Calculated properties

compound	space group	theory	remark	result	expt.
Nb2MnPd	P4/mmm	r²SCAN	-	Néel point 675 K; mean-field estimate of the ordering temperature 903 K; Curie-Weiss temperature θ_CW 879 K; energy width of the spin-wave spectrum 215 meV	-
TaCrAl	Imma	r²SCAN	With all its spins parallel, the crystal lies 161 meV per spin above this order in r2SCAN, which is far less than in the model. So its spins don't follow the model, and none of these values can be relied on	Néel point 992 K; mean-field estimate of the ordering temperature 1700 K; Curie-Weiss temperature θ_CW -1560 K; energy width of the spin-wave spectrum 500 meV; maximum magnon velocity 160 km s⁻¹	-
AlVWO6	P-31c	r2SCAN+U	-	Néel point 2.8 K; mean-field estimate of the ordering temperature 10 K; Curie-Weiss temperature θ_CW -5.4 K; energy width of the spin-wave spectrum 2.9 meV; maximum magnon velocity 1.3 km s⁻¹; lowest magnon velocity 0.25 km s⁻¹	-
Cr2TiO5	C2/c	r2SCAN+U	-	Néel point 63 K; mean-field estimate of the ordering temperature 175 K; Curie-Weiss temperature θ_CW -59 K; energy width of the spin-wave spectrum 31 meV; maximum magnon velocity 6.9 km s⁻¹; lowest magnon velocity 4.0 km s⁻¹	-
BaLaMnNbO6	P1	r2SCAN+U	-	Néel point 8.2 K; mean-field estimate of the ordering temperature 13 K; Curie-Weiss temperature θ_CW -38 K; energy width of the spin-wave spectrum 2.6 meV; maximum magnon velocity 1.9 km s⁻¹; lowest magnon velocity 0.62 km s⁻¹	-
CsHg2VBr8	P-1	r2SCAN+rVV10	-	Néel point 4.6 K; mean-field estimate of the ordering temperature 20 K; Curie-Weiss temperature θ_CW -17 K; energy width of the spin-wave spectrum 5.5 meV; maximum magnon velocity 4.9 km s⁻¹	-
RbBa2CrBr8	P2/m	r2SCAN+U+rVV10	-	Néel point 4.5 K; mean-field estimate of the ordering temperature 8.9 K; Curie-Weiss temperature θ_CW -8.9 K; energy width of the spin-wave spectrum 1.5 meV; maximum magnon velocity 1.4 km s⁻¹; lowest magnon velocity 0.32 km s⁻¹	-
Li2MnF5	C2/c	r2SCAN+U	-	Néel point 6.9 K; mean-field estimate of the ordering temperature 35 K; Curie-Weiss temperature θ_CW -31 K; energy width of the spin-wave spectrum 4.6 meV; maximum magnon velocity 2.5 km s⁻¹	Curie-Weiss temperature = -66 K (Curie-Weiss fit, high-temperature region, magnetic susceptibility)
K2ZnMnF6	Fm-3m	r2SCAN+U	-	Néel point 2.0 K; mean-field estimate of the ordering temperature 5.5 K; Curie-Weiss temperature θ_CW -16 K; energy width of the spin-wave spectrum 1.1 meV; maximum magnon velocity 0.69 km s⁻¹; lowest magnon velocity 0.11 km s⁻¹	-
YCrO3	R-3c	r²SCAN	-	Néel point 156 K; mean-field estimate of the ordering temperature 217 K; Curie-Weiss temperature θ_CW -229 K; energy width of the spin-wave spectrum 40 meV; maximum magnon velocity 13 km s⁻¹	YCrO3 (Pnma): Néel temperature = 139 K (powder, EPR)
Sr2InMoO6	I4/mmm	r2SCAN+U	-	Néel point 14 K; mean-field estimate of the ordering temperature 36 K; Curie-Weiss temperature θ_CW -38 K; energy width of the spin-wave spectrum 19 meV; maximum magnon velocity 12 km s⁻¹	-
Mg3Ni3PtO8	R-3m	r2SCAN+U	-	Néel point 15 K; mean-field estimate of the ordering temperature 33 K; Curie-Weiss temperature θ_CW 18 K; energy width of the spin-wave spectrum 16 meV; maximum magnon velocity 1.4 km s⁻¹; lowest magnon velocity 0.30 km s⁻¹	-
VBr3	C2/c	r2SCAN+U+rVV10	-	Néel point 27 K; mean-field estimate of the ordering temperature 308 K; Curie-Weiss temperature θ_CW -330 K; energy width of the spin-wave spectrum 77 meV; maximum magnon velocity 35 km s⁻¹; lowest magnon velocity 3.0 km s⁻¹	VBr3 (R-3): Curie-Weiss temperature = -20 K
AgPtSbO6	P-31c	r²SCAN	-	Néel point 114 K; mean-field estimate of the ordering temperature 138 K; Curie-Weiss temperature θ_CW -72 K; energy width of the spin-wave spectrum 73 meV; lowest magnon velocity 30 km s⁻¹	-
ScVSn	P4/nmm	r²SCAN	The state that began with all its spins parallel has moments of quite other sizes, and lies 174 meV per spin above this order in r2SCAN, which is far less than in the model. So its spins don't follow the model, and none of these values can be relied on	Néel point 710 K; mean-field estimate of the ordering temperature 1260 K; Curie-Weiss temperature θ_CW -2140 K; energy width of the spin-wave spectrum 317 meV; maximum magnon velocity 130 km s⁻¹; lowest magnon velocity 99 km s⁻¹	-
MgNiTi2O6	R3	r2SCAN+U	-	Néel point 5.4 K; mean-field estimate of the ordering temperature 6.5 K; Curie-Weiss temperature θ_CW -1.1 K; energy width of the spin-wave spectrum 2.0 meV; maximum magnon velocity 0.69 km s⁻¹	-